Simulation summary

Task: estimate the rev-vdW-DF2 result for TiHfS2Se2 (P3m1).
Answer: cell volume (6 atoms) 132.6 Å³

Q: What does PBEsol give for Ti2VSi2 (P4/mbm)?
A: The cell volume is 141.8 Å³, the number of atoms in the cell is 10 and the volume per atom is 14.18 Å³.

Q: What does r²SCAN give for Mg4SiN4 (Cmcm)?
A: The cell volume (Z = 4) is 405.0 Å³.

Q: What does r²SCAN give for Mn6CoPtNi4 (Amm2)?
A: The cell volume (24 atoms) is 308.1 Å³.

Q: What does r²SCAN give for CaAg3Al2 (Cmmm)?
A: The cell volume is 234.4 Å³ and the number of atoms in the cell is 12.

Q: What does PET-MAD-S 1.6 (machine-learned potential) give for TlBiS2 (R-3m)?
A: The cell volume (hexagonal axes, Z = 3) is 328.4 Å³.

Task: estimate the B3LYP result for KVO3 (Pbcm).
Answer: cell volume 336.4 Å³ and number of atoms in the cell 20

Task: estimate the PBE result for Sr2HfTiO6 (P4/mmm).
Answer: cell volume 133.1 Å³, number of formula units Z 1 and volume per atom 13.31 Å³

Task: estimate the rigid-ion Morse (force field) result for SnGeSi4O12 (C2).
Answer: cell volume 509.3 Å³ and number of atoms in the cell 36

Task: estimate the r2SCAN+U result for Mo2ReO8 (C2/m).
Answer: cell volume 334.4 Å³ and number of atoms in the cell 22

Q: What does r²SCAN give for Na2BeO2 (P21/c)?
A: The cell volume (Z = 8) is 465.6 Å³ and the volume per atom is 11.64 Å³.

Task: estimate the PET-MAD-S 1.6 (machine-learned potential) result for Pb2SiC2 (R3m) (remark: doubtful: it relaxed to a cell whose proportions differ from the given one's by over 8%).
Answer: cell volume (hexagonal axes) 640.3 Å³ and number of formula units Z 6